Calculated properties

Hf2TiS3 (P-62c); mBEEF; unit cell volume (12 atoms) 194.2 Å³
AlB2-type WB2; r²SCAN; unit cell volume (Z = 1) 26.24 Å³
HfLuGe4 (#6); HSE06; unit cell volume 113.4 Å³; number of formula units Z 1; volume per atom 18.90 Å³
ZnAl3P2 (#12); PET-MAD-S 1.6 (machine-learned potential); unit cell volume 398.6 Å³; number of formula units Z 4; volume per atom 16.61 Å³
MnVSi (#129); PBE; unit cell volume (Z = 2) 76.74 Å³
SnAu4Ag (#216); PBEsol; unit cell volume 460.4 Å³; number of atoms in the cell 24; volume per atom 19.18 Å³
Ba3Fe3Ge2TaO14 (#150); HSE06; unit cell volume 344.5 Å³; number of formula units Z 1
SiO2 (#40); WC; unit cell volume 371.0 Å³; number of atoms in the cell 24
Fe4NiZnO8 (#216); r2SCAN+U; unit cell volume (Z = 4) 603.7 Å³
InLiO (P4/mmm); MACE-MPA-0 (machine-learned potential); unit cell volume 40.77 Å³; number of formula units Z 1
Tl2TeCl6 (#225); PET-OMat-S (machine-learned potential); unit cell volume 1121 Å³; number of formula units Z 4
cryolite-type YNa3Br6; PBE; unit cell volume 619.8 Å³; number of formula units Z 2